Simulation summary

When B on C's site in 21R-SiC [R3m] (site 3a at 0 0 0.04) is calculated with r²SCAN with HSE06 band edges, the zero-phonon line for electron capture in charge state 0 is 1.66 eV, the relaxation energy for electron capture in charge state 0 is 0.34 eV, the mean phonon energy E_ph for capture of an electron by the 0 charge state is 92 meV, the lower bound on the Huang–Rhys factor S for electron capture in charge state 0 is 3.7, the configuration-coordinate crossing-point barrier for electron capture by the 0 charge state is 1.30 eV and the E_em (radiative e⁻ capture, initial charge 0) is 1.32 eV.

When F on O's site in BaPd(PO4)2 [C2/m] (site 4i at 0.32 0 0.88) is calculated with r²SCAN with HSE06 band edges (remark: further charges may be stable), the E_ZPL (hole capture, initial charge 0) is 1.55 eV, the relaxation energy for hole capture in charge state 0 is 0.64 eV, the avg. phonon energy (h⁺ capture at q = 0) is 71 meV, the Huang–Rhys factor (lower bound) for hole capture in the 0 charge state is 9.0, the classical barrier ΔE_b for non-radiative hole capture in the 0 charge state is 0.33 eV and the photoluminescence peak energy for radiative recombination of a valence-band hole with the defect in charge state 0 is 0.91 eV.

We ran r²SCAN with HSE06 band edges on a vanadium interstitial in tetragonal O25 Ta9 V1 [I-4] (remark: further charges may be stable) and found that its zero-phonon line for electron capture in charge state +4 is 2.14 eV, its relaxation energy for electron capture in charge state +4 is 1.32 eV, its mean phonon energy E_ph for capture of an electron by the +4 charge state is 64 meV, its lower bound on the Huang–Rhys factor S for electron capture in charge state +4 is 20.7, its configuration-coordinate crossing-point barrier for electron capture by the +4 charge state is 0.13 eV and its E_em (radiative e⁻ capture, initial charge +4) is 0.82 eV.

We ran r²SCAN+rVV10 with HSE06 band edges on antisite bromine on the nitrogen sublattice in tetragonal ThNBr (thorium nitride bromide) [P4/nmm] (remark: further charges may be stable) and found that its E_ZPL (hole capture, initial charge +1) is 3.30 eV.

When a sulfur-site vacancy in orthorhombic Li3BS3 (lithium orthothioborate) [Pnma] (4c site (0.3, 0.25, 0.16)) is calculated with r²SCAN with HSE06 band edges, the zero-phonon line for electron capture in charge state +1 is 2.26 eV and the relaxation energy for electron capture in charge state +1 is 1.61 eV.

When a fluorine interstitial in β-barium aluminum pentafluoride is calculated with r²SCAN with HSE06 band edges, the zero-phonon line for electron capture in charge state 0 is 6.87 eV, the relaxation energy for electron capture in charge state 0 is 2.63 eV, the mean phonon energy E_ph for capture of an electron by the 0 charge state is 57 meV, the configuration-coordinate crossing-point barrier for electron capture by the 0 charge state is 1.71 eV, the E_em (radiative e⁻ capture, initial charge 0) is 4.24 eV and the emission FWHM at 300 K for electron capture in charge state 0 is 1.02 eV.

We ran r²SCAN with HSE06 band edges on magnesium incorporated on the indium sublattice in monoclinic In2 O7 Ti2 [C2/m] and found that its zero-phonon line for electron capture in charge state 0 is 3.85 eV, its relaxation energy for electron capture in charge state 0 is 1.31 eV, its mean phonon energy E_ph for capture of an electron by the 0 charge state is 60 meV, its lower bound on the Huang–Rhys factor S for electron capture in charge state 0 is 22.0, its configuration-coordinate crossing-point barrier for electron capture by the 0 charge state is 1.22 eV and its E_em (radiative e⁻ capture, initial charge 0) is 2.54 eV.

We ran r²SCAN+rVV10 with HSE06 band edges on a hydrogen interstitial defect in tetragonal Al2 Ba1 Te4 [P4/nbm] and found that its E_ZPL (hole capture, initial charge 0) is 1.49 eV, its relaxation energy for hole capture in charge state 0 is 1.00 eV, its avg. phonon energy (h⁺ capture at q = 0) is 110 meV and its classical barrier ΔE_b for non-radiative hole capture in the 0 charge state is 0.06 eV.

We ran r²SCAN with HSE06 band edges on niobium incorporated on the tin sublattice in cubic SnS2 (stannic sulfide) [Fd-3m] (remark: further charges may be stable) and found that its E_ZPL (hole capture, initial charge 0) is 1.36 eV, its relaxation energy for hole capture in charge state 0 is 0.34 eV, its avg. phonon energy (h⁺ capture at q = 0) is 25 meV, its classical barrier ΔE_b for non-radiative hole capture in the 0 charge state is 0.76 eV, its photoluminescence peak energy for radiative recombination of a valence-band hole with the defect in charge state 0 is 1.02 eV and its emission FWHM at 300 K for hole capture in charge state 0 is 0.32 eV.

When Pb on Bi's site in Bi6SeO12 [R-3] is calculated with r²SCAN with HSE06 band edges, the zero-phonon line for electron capture in charge state 0 is 2.14 eV, the relaxation energy for electron capture in charge state 0 is 0.83 eV, the mean phonon energy E_ph for capture of an electron by the 0 charge state is 48 meV, the lower bound on the Huang–Rhys factor S for electron capture in charge state 0 is 17.3, the configuration-coordinate crossing-point barrier for electron capture by the 0 charge state is 0.52 eV and the E_em (radiative e⁻ capture, initial charge 0) is 1.31 eV.

When iron incorporated on the yttrium sublattice in cubic Au3 Bi4 Y3 [I-43d] is calculated with r²SCAN+rVV10 with HSE06 band edges, the E_ZPL (hole capture, initial charge -2) is 0.55 eV.

We ran r²SCAN with HSE06 band edges on C on O's site in RbDyO2 [R-3m] (remark: further charges may be stable) and found that its zero-phonon line for electron capture in charge state +1 is 2.98 eV.

We ran r²SCAN+rVV10 with HSE06 band edges on P on S's site in 1T-HfS2 [P-3m1] and found that its zero-phonon line for electron capture in charge state 0 is 1.27 eV, its relaxation energy for electron capture in charge state 0 is 0.50 eV, its mean phonon energy E_ph for capture of an electron by the 0 charge state is 25 meV, its lower bound on the Huang–Rhys factor S for electron capture in charge state 0 is 20.1, its configuration-coordinate crossing-point barrier for electron capture by the 0 charge state is 0.30 eV and its E_em (radiative e⁻ capture, initial charge 0) is 0.77 eV.

When niobium incorporated on the vanadium sublattice in alpha-divanadium pentoxide is calculated with r²SCAN+rVV10 with HSE06 band edges (remark: further charges may be stable), the zero-phonon line for electron capture in charge state +3 is 2.41 eV.

We ran r²SCAN with HSE06 band edges on antisite scandium on the barium sublattice in rhombohedral Ba3 O9 Sc4 [R-3m] (6c site (0, 0, 0.42)) and found that its E_ZPL (hole capture, initial charge 0) is 4.00 eV, its relaxation energy for hole capture in charge state 0 is 1.32 eV, its avg. phonon energy (h⁺ capture at q = 0) is 36 meV, its classical barrier ΔE_b for non-radiative hole capture in the 0 charge state is 1.35 eV, its photoluminescence peak energy for radiative recombination of a valence-band hole with the defect in charge state 0 is 2.67 eV and its emission FWHM at 300 K for hole capture in charge state 0 is 0.66 eV.

We ran r²SCAN with HSE06 band edges on holmium incorporated on the sodium sublattice in O3-NaRhO2 [R-3m] (remark: further charges may be stable) and found that its E_ZPL (hole capture, initial charge +1) is 2.00 eV, its relaxation energy for hole capture in charge state +1 is 0.83 eV, its avg. phonon energy (h⁺ capture at q = +1) is 50 meV, its Huang–Rhys factor (lower bound) for hole capture in the +1 charge state is 16.5, its classical barrier ΔE_b for non-radiative hole capture in the +1 charge state is 0.41 eV and its photoluminescence peak energy for radiative recombination of a valence-band hole with the defect in charge state +1 is 1.17 eV.

When silicon incorporated on the antimony sublattice in tetragonal Ge1 O6 Sb1 Sc1 [P4_2nm] is calculated with r²SCAN with HSE06 band edges (remark: further charges may be stable), the zero-phonon line for electron capture in charge state 0 is 2.63 eV, the relaxation energy for electron capture in charge state 0 is 1.22 eV, the mean phonon energy E_ph for capture of an electron by the 0 charge state is 65 meV, the lower bound on the Huang–Rhys factor S for electron capture in charge state 0 is 18.8, the configuration-coordinate crossing-point barrier for electron capture by the 0 charge state is 0.41 eV and the E_em (radiative e⁻ capture, initial charge 0) is 1.41 eV.

We ran r²SCAN with HSE06 band edges on a gold interstitial defect in beta-trisilicon tetranitride and found that its E_ZPL (hole capture, initial charge 0) is 3.18 eV, its relaxation energy for hole capture in charge state 0 is 0.94 eV, its avg. phonon energy (h⁺ capture at q = 0) is 73 meV, its Huang–Rhys factor (lower bound) for hole capture in the 0 charge state is 12.7, its classical barrier ΔE_b for non-radiative hole capture in the 0 charge state is 1.35 eV and its photoluminescence peak energy for radiative recombination of a valence-band hole with the defect in charge state 0 is 2.24 eV.

When antisite phosphorus on the aluminum sublattice in monoclinic Al2 Ga1 P3 [Cc] (position 4a, x/a = 0.5, y/b = 0.08, z/c = 0.5) is calculated with r²SCAN with HSE06 band edges, the E_ZPL (hole capture, initial charge +1) is 1.26 eV, the relaxation energy for hole capture in charge state +1 is 0.30 eV, the avg. phonon energy (h⁺ capture at q = +1) is 35 meV, the Huang–Rhys factor (lower bound) for hole capture in the +1 charge state is 8.4, the classical barrier ΔE_b for non-radiative hole capture in the +1 charge state is 0.79 eV and the photoluminescence peak energy for radiative recombination of a valence-band hole with the defect in charge state +1 is 0.97 eV.

When chromium incorporated on the magnesium sublattice in tetragonal ordered Mg0.8Cd0.2S [I-4m2] (4e (0, 0, 0.4)) is calculated with r²SCAN with HSE06 band edges, the zero-phonon line for electron capture in charge state +1 is 2.14 eV, the relaxation energy for electron capture in charge state +1 is 0.54 eV, the mean phonon energy E_ph for capture of an electron by the +1 charge state is 38 meV, the lower bound on the Huang–Rhys factor S for electron capture in charge state +1 is 13.9, the configuration-coordinate crossing-point barrier for electron capture by the +1 charge state is 1.21 eV and the E_em (radiative e⁻ capture, initial charge +1) is 1.61 eV.

We ran r²SCAN with HSE06 band edges on an yttrium interstitial in tetragonal Y2O2Te (yttrium oxytelluride) [I4/mmm] (remark: further charges may be stable) and found that its zero-phonon line for electron capture in charge state +3 is 0.89 eV, its relaxation energy for electron capture in charge state +3 is 0.41 eV, its mean phonon energy E_ph for capture of an electron by the +3 charge state is 30 meV, its lower bound on the Huang–Rhys factor S for electron capture in charge state +3 is 13.5, its configuration-coordinate crossing-point barrier for electron capture by the +3 charge state is 0.15 eV and its E_em (radiative e⁻ capture, initial charge +3) is 0.49 eV.

We ran HSE06 on a lithium interstitial defect in wurtzite beryllium monoxide (remark: further charges may be stable) and found that its E_ZPL (hole capture, initial charge 0) is 8.53 eV, its relaxation energy for hole capture in charge state 0 is 2.95 eV, its avg. phonon energy (h⁺ capture at q = 0) is 92 meV, its Huang–Rhys factor (lower bound) for hole capture in the 0 charge state is 31.9, its classical barrier ΔE_b for non-radiative hole capture in the 0 charge state is 2.64 eV and its photoluminescence peak energy for radiative recombination of a valence-band hole with the defect in charge state 0 is 5.58 eV.

When N on O's site in A-type Y2O3 [P-3m1] (site 1a at 0 0 0) is calculated with r²SCAN with HSE06 band edges, the zero-phonon line for electron capture in charge state 0 is 3.68 eV.

We ran r²SCAN with HSE06 band edges on a hydrogen interstitial defect in orthorhombic Cu1 Lu1 S3 Sr1 [Cmcm] and found that its E_ZPL (hole capture, initial charge -1) is 1.42 eV, its relaxation energy for hole capture in charge state -1 is 0.58 eV, its avg. phonon energy (h⁺ capture at q = -1) is 67 meV, its Huang–Rhys factor (lower bound) for hole capture in the -1 charge state is 8.7, its classical barrier ΔE_b for non-radiative hole capture in the -1 charge state is 0.31 eV and its photoluminescence peak energy for radiative recombination of a valence-band hole with the defect in charge state -1 is 0.84 eV.